Simulation summary

Cu on Be's site in Cu2BeSnS4 [I-42m] was studied in r2SCAN with HSE06 band edges, where its number of unpaired electrons (q = 0) equals 1 and its number of unpaired electrons (q = -1) equals 0.00.
the lithium samarium dysprosium telluride Li4Sm3DyTe8 [R-3m, rhombohedral] was studied in r2SCAN+rVV10 shifted to the HSE06 gap (remark: 4f levels left out), where its computed absorption onset relative to the band gap equals 1.25 eV, its direct-transition absorption onset at α = 10 × 10⁴ cm⁻¹ equals 2.70 eV, its α_direct at λ = 589 nm equals 0.059 per μm and its photovoltaic efficiency limit of a 0.5 μm film from direct optical transitions equals 5.9 %.
Within r2SCAN+U, the mercury cobalt vanadium oxide HgCoV2O7 [C2, monoclinic] is found to have a m*_DOS (electrons) of 1.4 m₀, a NC (300 K) of 4.1e+19 cm^-3, an energy separation to the next conduction band of the same spin of 0.23 eV, a hole mass of 4.7 m₀, a mdh* of 3.8 m₀ and an effective density of states at the valence band edge at room temperature of 1.9e+20 cm^-3.
the Ba-Ag-Au-Ga compound Ba2Ag3AuGa4 [P-4m2, tetragonal] was studied in r²SCAN, where its mean atomic volume equals 23 Å³/atom.
NaLaTc2O8 [I-4] was studied in HSE, where its largest unsigned sphere-projected magnetic moment among technetium sites equals 0.43 μB.
the hafnium telluride HfTe3 [P2_1/m, monoclinic] was studied in PBEsol+SOC, where its superconducting gap parameter Δ equals 0.017 meV, its London penetration length equals 60 nm, its coherence length ξ equals 6200 nm, its phonon-enhanced Sommerfeld coefficient equals 4.3 mJ/(K² mol of formula units), its sum of the spin-up and spin-down DOS at the Fermi energy equals 0.33 per eV per atom and its Drude plasma frequency equals 3.8 eV.
Within r²SCAN, a pair made of a fluorine-on-oxygen substitution and a nitrogen-on-oxygen substitution in cubic Sc2O3 is found to have a metastable (4+/3+) charge transition level above the VBM of 0.19 eV.
Within HSE, TiHSeCl [R3m, rhombohedral] is found to have a computed min. direct gap of 2.27 eV and a computed band gap including spin-orbit coupling of 1.92 eV.
CFN [Pmmn] (at 1.5 GPa) was studied in TASK, where its CBM effective mass equals 0.82 m₀.
the magnesium indium fluoride MgInF6 [Fm-3m, cubic] was studied in r²SCAN, where its imaginary dielectric function ε2 (interband only) at 0.5 eV equals 1.3, its imaginary dielectric function ε2 (interband only) at 0.75 eV equals 0.85, its imaginary dielectric function ε2 (interband only) at 1 eV equals 1.1, its imaginary dielectric function ε2 (interband only) at 1.25 eV equals 0.61, its imaginary dielectric function ε2 (interband only) at 1.5 eV equals 0.15 and its imaginary dielectric function ε2 (interband only) at 2 eV equals 0.00.
the zirconium sulfide ZrS2 [R-3m, rhombohedral] (at 1.5 GPa) was studied in r2SCAN+rVV10, where its mean atomic volume equals 22 Å³/atom.
Within r²SCAN, an ytterbium-on-zirconium substitution in amorphous ZrO (atomic ratio Zr:O = 33.3:66.7) (mean over sites) (remark: the same calculation in HSE06 failed its lab check; a learned potential made the glass) is found to have a (0/1-) charge transition level above the VBM of 0.35 eV and a (1-/2-) charge transition level above the VBM of 3.24 eV.
Within r²SCAN, the Na-In compound NaIn [Fd-3m, cubic] is found to have a per-atom electron population of the occupied In(5s) states of 1.2, a band center ε_5s − EF of occupied In states of -5.86 eV, a per-atom electron population of the occupied In(5p) states of 2.4 and a band center ε_5p − EF of occupied In states of -2.53 eV.
Within r²SCAN, Rh2InSn3 [Fmm2] is found to have a bulk elastic modulus of 121 GPa.
Within PBEsol+DMFT, the hafnium titanium germanide Hf2TiGe [Cmcm, orthorhombic] is found to have a maximum PM-phase persistent d-shell moment of 0.333 μB, a largest unscreened (instantaneous) d-shell local moment of 1.655 μB and a quasiparticle mass enhancement factor m*/mb of 1.194.
SrFeTiP3O12 [R3c, rhombohedral] was studied in r2SCAN+U, where its m*_DOS (electrons) equals 31 m₀, its NC (300 K) equals 4.4e+21 cm^-3, its energy separation to the next conduction band of the same spin equals 0.03 eV, its hole mass equals 2.5 m₀, its mdh* equals 2.7 m₀ and its effective density of states at the valence band edge at room temperature equals 1.1e+20 cm^-3.
Within r²SCAN, the strontium aluminum iridium oxide Sr2AlIrO6 [Fm-3m, cubic] is found to have a mean atomic volume of 11 Å³/atom.
Within r2SCAN+rVV10, neutral iron on the silver site (site 2 of 2) in iron silver zinc oxide FeAg2ZnO4 [P2/m, monoclinic] (32-atom cell, from the pure elements) (remark: doubtful: it includes the strain energy of another functional's geometry) is found to have a formation energy of -0.8 eV.
GdBC2 [P42/mbc] was studied in a learned potential, on a structure that the potential relaxed and DFT didn't, where its V_MLIP (MLIP-relaxed geometry, not DFT-relaxed) equals 10.31 Å³/atom, its E_f (MLIP energy and geometry, not DFT-relaxed) equals -0.246 eV per atom and its MLP-predicted formation energy with respect to competing phases for a structure relaxed by the MLP only, without DFT equals 219 meV per atom.
Cu on W's site in 2H-WSe2 [P63/mmc] was studied in DD-RSH-CAM, where its (0/1-) charge transition level above the VBM equals 0.60 eV, its (0/1-) charge transition level below the CBM equals 0.92 eV, its (1-/2-) charge transition level above the VBM equals 1.10 eV and its (1-/2-) charge transition level below the CBM equals 0.42 eV.
trigonal Ho2O2Se(0001) on monoclinic MnPS3(001) was studied in r2SCAN+rVV10, where its work of separation per unit area equals 0.32 J/m2, its shortest film–substrate distance equals 3.04 angstrom and its interface dipole potential equals 0.21 eV.
Within r²SCAN, the Ti-Ni-Zn compound Ti2Ni3Zn [P4/mmm, tetragonal] is found to have an average Bader charge of Ti of 1.39 e, an average Bader charge of Ni of -0.95 e and an average Bader charge of Zn of 0.09 e.
Within HSE06, with r2SCAN's spin-orbit correction, the calcium tin oxide CaSnO3 [Pnma, orthorhombic] is found to have a computed absorber energy bandgap (Eg) in the photodiode of 4.19 eV.
Within r²SCAN, the barium lanthanum fluoride Ba2LaF7 [P2_1/c, monoclinic] is found to have a valence-band separation Ev1 − Ev2 of 0.00 eV.